First-principles data

Within r2SCAN, harmonic, titanium dioxide (TiO2) [P-1] is found to have a band-edge frequency ratio f_upper/f_lower of the first phononic bandgap calculated with r2SCAN (1 if no gap exists) of 1.06, a vibrational zero-point energy at the r²SCAN level of 72.9 meV per atom and a vib. entropy (298 K, r2SCAN) of 51.0 J/(mol K). Experimentally, TiO2 (rutile, P42/mnm) has a standard entropy of 50.6 J/(mol K) (298 K).
Within r2SCAN+rVV10, harmonic, TiVP [Pnma] is found to have a band-edge frequency ratio f_upper/f_lower of the first phononic bandgap calculated with r2SCAN (1 if no gap exists) of 1, a vibrational zero-point energy at the r²SCAN level of 55.0 meV per atom and a vib. entropy (298 K, r2SCAN) of 58.5 J/(mol K).
scheelite-type sodium perrhenate (NaReO4) was studied in r2SCAN+rVV10, harmonic, where its band-edge frequency ratio f_upper/f_lower of the first phononic bandgap calculated with r2SCAN (1 if no gap exists) equals 1.12, its vibrational zero-point energy at the r²SCAN level equals 69.5 meV per atom and its vib. entropy (298 K, r2SCAN) equals 143.4 J/(mol K). In the lab, it shows a standard entropy of 151.5 J/(mol K) (298 K).
niobium tetrafluoride (NbF4) [I4/mmm] was studied in harmonic phonons (r2SCAN+rVV10, with PBEsol+U's Born charges), where its band-edge frequency ratio f_upper/f_lower of the first phononic bandgap calculated with r2SCAN (1 if no gap exists) equals 1.5, its vibrational zero-point energy at the r²SCAN level equals 52.8 meV per atom, its vib. entropy (298 K, r2SCAN) equals 129.5 J/(mol K) and its harmonic heat capacity CV at 298 K (r2SCAN) equals 103.0 J/(mol K).